First-principles data

| formula | symmetry | system | functional | remark | result |
|---|---|---|---|---|---|
| TaAuZn2 | P4mm | - | r2SCAN | - | Ta 5d partial density of states at the Fermi level per eV per Ta atom 0.58; Au 5d partial density of states at the Fermi level per eV per Au atom 0.091; Zn 3d partial density of states at the Fermi level per eV per Zn atom 0.007 |
| triclinic C₇H₁₀CuO₁₀ | P1̄, #2 | - | HSE06 | - | theoretical minimum direct band gap 4.29 eV |
| trigonal Al₂NP | P3m1, #156 | +1% biaxial strain parallel to (0001), zero out-of-plane strain | HSE06 | - | theoretical E_gap 0.72 eV |
| cubic YMgPdZn intermetallic | F4̄3m, #216 | - | r2SCAN | - | CIE L* 77; a* 9; b* value 34; CIELAB chroma 35 |
| MgGeTeO6 | P-31c | Al on Ge's site | DD-RSH-CAM | further charges may be stable | (0/−) defect level above the top of the valence band 2.46 eV; (0/−) defect level below the bottom of the conduction band 4.12 eV |
| rhombohedral vanadium molybdenum oxide V₃MoO₆ | R3, #146 | - | HSE06 | - | average volume per atom 10.4 Å^3/atom |
| trigonal nickel neptunium chloride NiNpCl₆ | P3̄1m, #162 | - | HSE06 | - | maximum magnitude of the atomic-sphere moment μ(Np) 2.87 Bohr magnetons; maximum magnitude of the atomic-sphere moment μ(Ni) 1.67 Bohr magnetons |
| monoclinic (H₃O)Br·H₂O | P2₁/c, #14 | - | r2SCAN+rVV10 | - | O 2p electron count per atom (filled states) 5.0; VBM-referenced center of mass of the occupied O 2p partial DOS -5.54 eV; H 1s electron count per atom (filled states) 0.4; VBM-referenced center of mass of the occupied H 1s partial DOS -8.05 eV; Br 4p electron count per atom (filled states) 5.6; VBM-referenced center of mass of the occupied Br 4p partial DOS -0.70 eV |
| tetragonal H₂Na₂S | I4/mmm, #139 | - | r2SCAN | - | Bader volume averaged over Na sites 9.6 Å³; Bader volume averaged over H sites 7.3 Å³; Bader volume averaged over S sites 39.0 Å³ |
| Y₂BiO₂(101)/Cs₂ZrCl₆(100) interface | - | - | r2SCAN+rVV10 | this method failed a lab check: work of separation | work of separation 0.36 J m-2 |
| dry ice (CO₂) | - | under an applied pressure of 1 GPa | LDA | doubtful | hole effective mass (harmonic mean over directions) 3.337 m₀ |
| a-B–N–H (64 at.% B, 29 at.% N and 7 at.% H, density 3.092 g/cm³) | - | - | r2SCAN+rVV10 | a learned potential made the glass; the glass is under strong stress | Cahill minimum lattice thermal conductivity at 300 K 1.9 W/(m K); Cahill-Pohl lower limit to the thermal conductivity at high T 5.5 W/(m K); longitudinal sound velocity vl 14.8 km/s; shear wave speed 8.91 km/s |
| tetragonal lead cadmium tin telluride Pb₂CdSnTe₄ | P4mm, #99 | -1.6% (110) biaxial strain | PET-OMAD-S (machine-learned potential) | - | average volume per atom 30.3 Å^3/atom |
| monoclinic barium lanthanum silver sulfide Ba₂LaAg₅S₆ | C2/m, #12 | - | r2SCAN | without LO-TO splitting | highest-frequency Γ mode without LO–TO splitting 317 cm-1 |
| (101̄4)-oriented rhombohedral double perovskite Ba₂BiO₆Ta surface | - | - | r2SCAN | perhaps lowered by a distortion | specific surface energy 0.56 J m-2 |
| monoclinic cesium rubidium potassium bromide Cs₂RbK₃Br₆ | C2/m, #12 | - | r2SCAN+rVV10 | - | Bader volume averaged over Cs sites 39.7 Å³; Bader volume averaged over Rb sites 30.3 Å³; Bader volume averaged over K sites 22.6 Å³; Bader volume averaged over Br sites 48.4 Å³ |